Calculated properties

| compound | functional | remark | result |
|---|---|---|---|
| LaAlO3(110) [Pm-3m] on top of GeTe(11-20) [R3m] | r2SCAN+rVV10 with HSE06 band edges | - | valence band lineup (LaAlO3 measured from GeTe) -3.46 eV; conduction band lineup (LaAlO3 measured from GeTe) 0.702 eV |
| ScPO4(110) [I4_1/amd] on top of TiO2(100) [P4_2/mnm], lattice match 2 | r2SCAN+rVV10 with HSE06 band edges | - | valence band lineup (ScPO4 measured from TiO2) -0.790 eV; conduction band lineup (ScPO4 measured from TiO2) 2.54 eV |
| GaSb(110) [F-43m] on top of MoTe2(0001) [P6_3/mmc] | r2SCAN+rVV10 with HSE06 band edges | - | valence band lineup (GaSb measured from MoTe2) 0.518 eV; conduction band lineup (GaSb measured from MoTe2) -0.0764 eV |
| NiO(100) [Fm-3m] on top of Ba2ZnO3(001) [C2/c] | r2SCAN+rVV10 with HSE06 band edges | - | valence band lineup (NiO measured from Ba2ZnO3) 0.39 eV; conduction band lineup (NiO measured from Ba2ZnO3) 0.55 eV |
| CdS(110) [F-43m] on top of CuGaS2(110) [I-42d] | r2SCAN+rVV10 with HSE06 band edges | - | valence band lineup (CdS measured from CuGaS2) -0.88 eV; conduction band lineup (CdS measured from CuGaS2) -0.96 eV |
| InNbO4(110) [P2/c] on top of Se(10-10) [P3_121] | r2SCAN+rVV10 with HSE06 band edges | - | valence band lineup (InNbO4 measured from Se) -2.31 eV; conduction band lineup (InNbO4 measured from Se) 0.98 eV |
| Ca3PN(110) [Pm-3m] on top of CuAlS2(101) [I-42d] | r2SCAN+rVV10 with HSE06 band edges | - | valence band lineup (Ca3PN measured from CuAlS2) 1.87 eV; conduction band lineup (Ca3PN measured from CuAlS2) 0.353 eV |
| Ga2AsP(001) [P-4m2] [zincblende (100)] on top of AlP(100) [F-43m], lattice match 2 | r2SCAN+rVV10 with dielectric-dependent hybrid r2SCAN band edges | not checked against measurements | valence band lineup (Ga2AsP measured from AlP) 1.04 eV; conduction band lineup (Ga2AsP measured from AlP) 0.34 eV |